First-principles data

When Cr1 Nb4 Si3 (100) (space group I4/mcm, No. 140) (without spin polarization) is calculated with DFT-PBEsol, the surface energy per unit area is 2.80 J m⁻². When Ge1 Hf3 O12 Sr4 (1-12) (space group P-1, No. 2) is calculated with DFT (r2SCAN), the surface energy per unit area is 1.36 J m⁻². When O1 Ti3 (10-13) (space group P6222, No. 180) is calculated with DFT (r2SCAN), the surface energy per unit area is 2.17 J m⁻². When Cl4 Cs1 Mn1 Tl1 (100) (space group P21/m, No. 11) is calculated with r2SCAN+U+rVV10 (remark: perhaps lowered by a distortion), the surface energy per unit area is 0.22 J m⁻². When the (10-10) surface of Hf3RhAu2Al3 (space group P-62m) (5.8 Å film) is calculated with DFT (r2SCAN), the surface energy per unit area is 2.12 J m⁻². We ran DFT (r2SCAN) on Cu1 Ga1 Pd2 Sc4 (11-20) (space group R-3m, No. 166) (Cu1 Ga1 Pd2 Sc4 termination above Cu1 Ga1 Pd2 Sc4) and found that its surface energy per unit area is 1.32 J m⁻². When the (100) surface of Ti2Mo2C3 (space group C2/m) (ending in half a plane of C over TiMo) is calculated with DFT (r2SCAN), the surface energy per unit area is 3.12 J m⁻². We ran DFT (r2SCAN) on Co1 Ir3 (111) (space group I4/mmm, No. 139) and found that its surface energy per unit area is 2.72 J m⁻².